DFT results

Task: estimate the SevenNet-0 (machine-learned potential) result for Co4MnGd (#216) (remark: not the ground state).
Answer: unit cell volume (24 atoms) 327.9 Å³

Task: estimate the r2SCAN result for NiCoAs (#189).
Answer: unit cell volume 106.8 Å³ and number of atoms in the cell 9

Task: estimate the PBEsol result for Pd5Ir3 (#123).
Answer: unit cell volume 114.6 Å³ and number of formula units Z 1

Task: estimate the optB88-vdW result for perovskite neodymium scandate.
Answer: unit cell volume (Z = 4) 261.2 Å³

Task: estimate the r2SCAN+rVV10 result for Ba2NHI2 (#14).
Answer: unit cell volume (24 atoms) 760.6 Å³

Task: estimate the r2SCAN result for Li2MnN2 (Ibam).
Answer: unit cell volume 200.4 Å³ and number of atoms in the cell 20

Task: estimate the r2SCAN result for YP (Fm-3m).
Answer: unit cell volume 183.4 Å³ and number of atoms in the cell 8

Task: estimate the rVV10 result for Zn2Pb3Se5 (#160).
Answer: unit cell volume (hexagonal axes, Z = 3) 857.4 Å³

Q: What does rev-vdW-DF2 give for fluorite-type tin dioxide (#225)?
A: The unit cell volume is 134.2 Å³, the number of atoms in the cell is 12 and the volume per atom is 11.18 Å³.

Q: What does optB88-vdW give for palladium hydride (#225)?
A: The unit cell volume (Z = 4) is 70.80 Å³ and the volume per atom is 8.850 Å³.

Q: What does r2SCAN give for RuBaKO4 (#107)?
A: The unit cell volume (Z = 2) is 206.4 Å³.

Q: What does PET-OMAD-S+D3(BJ) (machine-learned potential) give for InCu2ScO4 (#164)?
A: The unit cell volume (8 atoms) is 102.5 Å³.